First-principles data

orthorhombic aluminum tungstate | DFT (r2SCAN) | elastic constant (C11): 87.5 GPa | elastic constant (C12): 16.4 GPa | elastic constant (C13): 11.8 GPa | elastic constant (C22): 145 GPa | elastic constant (C23): 49.0 GPa | elastic constant (C33): 135 GPa
Bi5Al2O12 (space group C2/m) | DFT (r2SCAN) | elastic constant (C11): 200 GPa | elastic constant (C12): 103 GPa | elastic constant (C13): 94.6 GPa | elastic constant (C22): 226 GPa | elastic constant (C23): 92.0 GPa | elastic constant (C33): 194 GPa
TiSb$_{3}$(PO$_{4}$)$_{6}$ (space group R3) | r²SCAN+U | elastic constant (C11): 109 GPa | elastic constant (C12): 17.0 GPa | elastic constant (C13): 39.5 GPa | elastic constant (C33): 83.8 GPa | elastic constant (C44): 54.7 GPa | elastic constant (C14): -4.8 GPa
Ca$_{4}$Se$_{3}$S (space group P2/c) | r²SCAN+rVV10 | elastic constant (C11): 105 GPa | elastic constant (C12): 27.7 GPa | elastic constant (C13): 35.1 GPa | elastic constant (C22): 105 GPa | elastic constant (C23): 35.2 GPa | elastic constant (C33): 97.6 GPa
Sr2AuAl (space group P21/m) | DFT (r2SCAN) | elastic constant (C46): 0.9 GPa
Ni2RuIrAl4 (space group R-3m) | DFT (r2SCAN) | elastic constant (C11): 330 GPa | elastic constant (C12): 150 GPa | elastic constant (C13): 115 GPa | elastic constant (C33): 364 GPa
Co$_{4}$BP$_{3}$ (space group Pm) | DFT (r2SCAN) | elastic constant (C11): 485 GPa | elastic constant (C12): 111 GPa | elastic constant (C13): 120 GPa | elastic constant (C22): 361 GPa | elastic constant (C23): 156 GPa | elastic constant (C33): 422 GPa
ZrCrB4 (space group Pbam) | DFT (r2SCAN) | elastic constant (C11): 563 GPa | elastic constant (C12): 105 GPa | elastic constant (C13): 108 GPa | elastic constant (C22): 566 GPa | elastic constant (C23): 112 GPa | elastic constant (C33): 452 GPa